Computed values

[PBEsol+DMFT] Ga2Ir3Ti in P4/mmm, no. 123, at p = 5 GPa: maximum dynamically screened moment of a d shell in the paramagnetic state = 0.134 μB, max. instantaneous d moment = 1.548 μB, quasiparticle mass renormalisation = 1.102
[PBEsol+DMFT] MoRbSeO6 in P312, no. 149: maximum dynamically screened moment of a d shell in the paramagnetic state = 0.212 μB, max. instantaneous d moment = 1.583 μB, quasiparticle mass renormalisation = 1.236